## NiTa₃B₃ (space group No. 63)
r2SCAN meta-GGA results
second-order elastic constant C11: 517 GPa
second-order elastic constant C12: 177 GPa
second-order elastic constant C13: 179 GPa
second-order elastic constant C22: 581 GPa
second-order elastic constant C23: 126 GPa
second-order elastic constant C33: 576 GPa

## Sn₂InMgBa (space group No. 119)
r2SCAN meta-GGA results
second-order elastic constant C11: 66.6 GPa
second-order elastic constant C12: 19.6 GPa
second-order elastic constant C13: 32.3 GPa
second-order elastic constant C33: 56.1 GPa
second-order elastic constant C44: 9.3 GPa
second-order elastic constant C66: 19.8 GPa

## C₁₂H₂₂N₁₀O₈ (space group No. 2)
r2SCAN+rVV10 results
second-order elastic constant C24: 1.8 GPa
second-order elastic constant C25: 0.7 GPa
second-order elastic constant C26: -1.8 GPa
second-order elastic constant C34: -5.0 GPa
second-order elastic constant C35: 5.9 GPa
second-order elastic constant C36: 4.4 GPa

## Co₂La₂Ge₂C (space group No. 12)
r2SCAN meta-GGA results
second-order elastic constant C11: 189 GPa
second-order elastic constant C12: 31.1 GPa
second-order elastic constant C13: 43.6 GPa
second-order elastic constant C22: 191 GPa
second-order elastic constant C23: 80.0 GPa
second-order elastic constant C33: 138 GPa